DFT results

1. SrAgBi (P6_3mc), cell parameters taken from CaAgBi: r²SCAN (remark: without LO-TO splitting) top zone-centre optical mode 161 cm-1
2. Cs2LaBiSe4 (P2/m): r2SCAN+D4 effective mass of electrons 0.35 m_0
3. CsAcSnS4 (P2_1/m): r2SCAN+rVV10 Sn–S nearest-neighbor distance 2.36 Å, Ac–S nearest-neighbor distance 3.03 Å, Cs–S nearest-neighbor distance 3.47 Å
4. BiNbO4 (bismuth niobate) (Pnna): r²SCAN heat of formation -2.3 eV atom⁻¹
5. anti-rutile dititanium nitride, dilute La-on-Ti substitution (La_Ti): r²SCAN ΔH_sol at saturation 3.93 eV, solute-induced volume change 15.4 Å³ per solute atom
6. BaSr2Zn (P4mm): r²SCAN volume per atom 44 Å³ per atom
7. MgUF5 (C2/c): r2SCAN+U hull distance 108 meV per atom, density 5.38 g/cm3
8. Ti3TaO8 (P1): r2SCAN+U total magnetic moment per atom 0.0 μ_B/atom
9. Ca3ZnO4 (Pmn2_1): r²SCAN (remark: signs depend on the cell's orientation) SHG tensor component d33 3.15 pm/V, SHG tensor component d32 0.08 pm/V, SHG tensor component d31 0.04 pm/V
10. BaVAsO6 (P312): r²SCAN effective mass of electrons 1.10 m_0
11. Ba2TaS2Se2 (I4/mmm): PET-OMat-S (machine-learned potential) lowest zone-center optical phonon frequency (negative if imaginary) 55.62 cm-1
12. ordered In0.7Ga0.3 (P-1): r²SCAN In–Ga nearest-neighbor distance 2.80 Å, shortest In–In bond length 2.98 Å